At the r2SCAN+U fit to orders, Monte Carlo level, RbCrCl3 in I4/mcm (transition: Curie) shows a T_C (energy-mapping method) of 213 K. At the r2SCAN fit to orders, Monte Carlo level, Li4CaZnFe4O10 in P1 (transition: Curie) shows a T_C (energy-mapping method) of 401 K.